DFT-HSE06 gives the In0.5Al0.5P/In0.5Ga0.5P(001) heterostructure with an interfacial P atom replaced by As (1.55×10¹⁴ per cm²) an energy relative to the main interface site (in place of P, in the interior of In0.5Ga0.5P) of 0.00 eV, an energy relative to the main interface site (in place of P, in the third atomic layer of In0.5Ga0.5P) of 0.00 eV, an energy relative to the main interface site (in place of P, in the first atomic layer of In0.5Ga0.5P) of 0.03 eV and an energy relative to the main interface site (in place of P, in the interior of In0.5Al0.5P) of 0.05 eV. DFT-r2SCAN gives PtSi(110)/Si0.5Ge0.5(111) interface with Sb substituted for Ge or Si (1.25×10¹⁴ per cm²) (remark: a lone dopant may differ; an idealized interface; this method failed its lab check) an energy relative to the main interface site (in place of Si, in the interior of Si0.5Ge0.5) of 1.09 eV, an energy relative to the main interface site (in place of Ge, in the interior of Si0.5Ge0.5) of 1.07 eV, an energy relative to the main interface site (in place of Si, in the sixth atomic layer of Si0.5Ge0.5) of 0.80 eV, an energy relative to the main interface site (in place of Si, in the third atomic layer of Si0.5Ge0.5) of 0.40 eV, an energy relative to the main interface site (in place of Ge, in the second atomic layer of Si0.5Ge0.5) of 0.16 eV and an energy relative to the main interface site (in place of Si, in the second atomic layer of Si0.5Ge0.5) of 0.11 eV. DFT-r2SCAN gives P substituting for Si at the TaSi2(10-10)/Si(001) interface (1.12×10¹⁴ per cm²) (remark: the contact is strongly strained; an idealized interface; this method failed its lab check) an energy relative to the main interface site (in place of Si, in the interior of Si) of 0.95 eV, an energy relative to the main interface site (in place of Si, in the sixth atomic layer of Si) of 0.80 eV, an energy relative to the main interface site (in place of Si, in the third atomic layer of Si) of 0.53 eV, an energy relative to the main interface site (in place of Si, in the second atomic layer of Si) of 0.32 eV, an energy relative to the main interface site (in place of Si, in the first atomic layer of Si) of 0.34 eV and an energy relative to the main interface site (in place of Si, in the first atomic layer of TaSi2) of 0.00 eV.